Computed values

With r2SCAN+U, we obtain for Ag3MnO4 in C2/m a formation energy of -0.8 eV atom⁻¹. With r2SCAN+U+rVV10, we obtain for IrV3O9 in C2/c a mass density of 4.16 g/cm3 and a decomposition energy ΔEd (compound minus competing phases) of 55 meV per atom.